DFT results

DFT-PBEsol predicts that HfTi3N4 (space group Cmmm) has a conventional cell volume of 157.9 Å³ and a number of formula units Z of 2. DFT-PBE predicts that Ni (space group Fm-3m) has a conventional cell volume (4 atoms) of 43.57 Å³. rVV10 predicts that LaTiNO2 (space group I212121) has a conventional cell volume of 253.7 Å³ and a number of formula units Z of 4. DFT-PBE predicts that AlB2-type zirconium diboride (space group P6/mmm) has a conventional cell volume (3 atoms) of 30.84 Å³ and a volume per atom of 10.28 Å³. DFT (LDA) predicts that NiO (space group Fm-3m) (remark: not the ground state; doubtful) has a conventional cell volume of 66.33 Å³ and a number of formula units Z of 4. DFT-r2SCAN predicts that SnGe2S6 (space group C2) has a conventional cell volume of 446.5 Å³, a number of formula units Z of 2 and a volume per atom of 24.80 Å³. DFT-r2SCAN predicts that CrNaSe2 (space group R-3m) has a conventional cell volume (hexagonal axes, Z = 3) of 248.6 Å³. DFT-r2SCAN gives Co3Ni3Se8 (space group R-3m) a conventional cell volume (hexagonal axes) of 716.1 Å³ and a number of formula units Z of 3. DFT (LDA) predicts that ZrTe3 (zirconium tritelluride) (space group P21/m) has a conventional cell volume of 224.8 Å³, a number of atoms in the cell of 8 and a volume per atom of 28.10 Å³. DFT-PBEsol gives MgH2 (magnesium hydride) (space group Fm-3m) a conventional cell volume (12 atoms) of 105.3 Å³. DFT-r2SCAN predicts that Pb3RaF8 (space group I4/mmm) has a conventional cell volume (24 atoms) of 439.7 Å³. DFT-HSE06 predicts that SnPtO4 (space group Cmmm) has a conventional cell volume of 136.4 Å³ and a number of formula units Z of 2. SevenNet-l3i5 (machine-learned potential) predicts that Sn3C3Si2 (space group P3m1) has a conventional cell volume of 134.4 Å³ and a number of formula units Z of 1. MACE-MPA-0 (machine-learned potential) gives Mo2Ta5 (space group I4/mmm) a conventional cell volume of 244.6 Å³, a number of formula units Z of 2 and a volume per atom of 17.47 Å³. DFT-PBE predicts that Fe3MnB4 (space group Pmc21) has a conventional cell volume (Z = 2) of 128.8 Å³ and a volume per atom of 8.050 Å³. DFT-PBEsol gives Au2CuSn3 (space group Cmcm) a conventional cell volume (Z = 4) of 509.3 Å³.